We ran r2SCAN+rVV10 on trigonal NaCdPuCl6 (space group P-31c) and found that its electron density of states mass is 25 m_e, its effective density of conduction states at 300 K is 3.2e+21 per cm³, its distance to the next conduction band of its spin is 0.00 eV, its distance to the conduction bottom of the other spin is 1.50 eV, its hole density of states mass is 26 m_e and its effective density of valence states at 300 K is 3.3e+21 per cm³.
We ran r2SCAN+rVV10 on monoclinic AuSbSe (space group Pc) and found that its energy above hull is 47 meV/atom, its cohesive energy is 3.23 eV/atom, its density is 8.47 g/cm³ and its formation energy with spin-orbit coupling is -0.124 eV/atom.
When NpFe2Ge2 (space group C2/m) is calculated with DFT-r2SCAN, the nearest neighbours (Fe–Ge) is 2.46 Å and the nearest neighbours (Np–Ge) is 3.08 Å.
When orthorhombic Y2(CN2)NBr (space group Cmmm) is calculated with r2SCAN shifted to the HSE06 gap, the refractive index at 589 nm (along a) is 2.23, the refractive index at 589 nm (along b) is 2.34 and the refractive index at 589 nm (along c) is 2.19.
We ran PET-OMAD-S (machine-learned potential) on orthorhombic YGe3 (space group Cmcm) and found that its formation energy is -0.54 eV/atom.
We ran DFT-r2SCAN on tetragonal ErFeC (space group P42/mmc) (remark: 4f moments left out) and found that its magnetic moment is 0.00 μB/atom.
When hexagonal PrAu2Al3 (space group P6/mmm) is calculated with DFT-r2SCAN, the shear modulus is 54 GPa and the Young's modulus is 139 GPa.
When Cs2SnSe3 (space group C2/m) is calculated with DFT-HSE06, the calculated least direct gap is 2.80 eV, the calculated band gap with spin-orbit coupling is 2.75 eV and the calculated least direct gap with spin-orbit coupling is 2.75 eV.
We ran MACE-MPA-0 (machine-learned potential) on YRh2Zn2 (space group P4/mbm) and found that its elastic constant C44 is 50.63 GPa, its Poisson's ratio (Hill average) is 0.351, its longitudinal speed of sound in a polycrystal is 4.610 km/s, its transverse speed of sound in a polycrystal is 2.209 km/s and its elastic Debye temperature is 291.4 K.
When orthorhombic Sn2MgO3 (space group Pmn21) (-1% isotropic strain within the (001) plane) is calculated with LAK, the onset of strong absorption (10 per μm) is 2.039 eV, the reflectance at 589 nm is 25.77 %, the refractive index at 589 nm is 2.927, the extinction coefficient at 589 nm is 0.593, the refractive index at 193 nm is 1.665 and the extinction coefficient at 193 nm is 0.918.
When monoclinic CaUBr6 (space group C2/c) is calculated with r2SCAN+rVV10, the hole mass within layers is 15 m_e, the hole density of states mass is 10 m_e, the effective density of valence states at 300 K is 8.3e+20 per cm³, the distance to the next valence band of its spin is 0.00 eV and the distance to the valence top of the other spin is 1.47 eV.
We ran DFT-r2SCAN on rhombohedral BaCa2Pt9 (space group R-3m) and found that its permittivity at 633 nm (ε1) is -7.0 and its permittivity at 633 nm (ε2) is 27.
When triclinic C6H15ClN2S (space group P-1) is calculated with r2SCAN+rVV10 shifted to the HSE06 gap, the refractive index at 589 nm (at 22° from b) is 1.62, the refractive index at 589 nm (at 39° from c) is 1.70 and the refractive index at 589 nm (at 51° from c) is 1.81.
When trigonal MgCoTeO6 (space group P-31c) is calculated with r2SCAN+U, the bulk modulus is 139 GPa.
When diffusion of the S_O-V_O complex in α-quartz SiO2 (2+ charge state) is calculated with DFT-r2SCAN (remark: r2SCAN's barrier changed by +0.54 eV from the smaller supercell to the larger, so it may not be converged in the cell's size; The r2SCAN search in 72 sites also met a path whose top is at only about 2.7 eV; The lowest form's or the saddle's largest moves, in the smaller cell and then in HSE06, add up to over 0.8 Å, so HSE06's value is less sure), the migration barrier (in all three dimensions) is 3.58 eV and the top of the highest hop in which the guest moves is 3.58 eV.
When hexagonal Mg3Al5 (space group P63/mmc) is calculated with DFT-r2SCAN, the formation energy is 0.07 eV/atom.